Computed values

Fd-3m LaNi2(110) on P3121 GeO2(10-11); r2SCAN+rVV10 with HSE06 band edges (remark: this method failed a lab check: a barrier's change between two metals on one substrate); Schottky barrier to the conduction band: 0.270 eV; Schottky barrier to the valence band: 5.16 eV
film of Be on diamond(100); r2SCAN with HSE06 band edges (remark: this method failed its lab check); Schottky barrier to the conduction band: 4.40 eV; Schottky barrier to the valence band: 0.89 eV
film of Tm on InP(100); r2SCAN with HSE06 band edges (remark: this method failed a lab check: a barrier's change between two contacts on one III–V crystal; this method failed a lab check: a barrier's change between two nitrides or other such compounds on Si or Ge; 4f levels left out); Schottky barrier to the conduction band: -0.250 eV; Schottky barrier to the valence band: 1.59 eV
TiAlN2(001) [rock salt (100)]/Cu2CdSnS4(001); r2SCAN+rVV10 with HSE06 band edges (remark: this method failed a lab check: a barrier's change between two metals on one substrate); Schottky barrier to the conduction band: 0.46 eV; Schottky barrier to the valence band: 0.61 eV